Simulation summary

1. Ba3In2Sn3 in Cmcm, 119Sn Mössbauer spectroscopy: DFT-r2SCAN average Mössbauer isomer shift (IS) referenced to CaSnO3 or SnO2 2.15 mm/s
2. Sc2Pd4Sn3 in P-3m1, 119Sn Mössbauer spectroscopy: DFT-r2SCAN average Mössbauer isomer shift (IS) referenced to CaSnO3 or SnO2 1.84 mm/s
3. Ca3Mg2Sn4 in C2/m, 119Sn Mössbauer spectroscopy: DFT-r2SCAN average Mössbauer isomer shift (IS) referenced to CaSnO3 or SnO2 1.98 mm/s
4. ZrCuSn2 in P4/nmm, 119Sn Mössbauer spectroscopy: DFT-r2SCAN average Mössbauer isomer shift (IS) referenced to CaSnO3 or SnO2 1.86 mm/s